We ran DFT-PBEsol on CaSr3S4 (Pm-3m) and found that its conventional cell volume is 205.0 Å³, its number of atoms in the cell is 8 and its volume per atom is 25.62 Å³.
We ran DFT-PBEsol on rhombohedral Bi2Se3 (R-3m) and found that its unit-cell volume (hexagonal axes) is 424.1 Å³, its number of formula units Z is 3 and its volume per atom is 28.27 Å³.
We ran MACE-MPA-0 (machine-learned potential) on Ga3AlN4 (P-43m) and found that its volume of the conventional unit cell is 91.38 Å³ and its number of formula units Z is 1.
We ran PET-MAD-S 1.6 (machine-learned potential) on Ga3Lu (Pm-3m) and found that its conventional cell volume is 71.73 Å³ and its number of atoms in the cell is 4.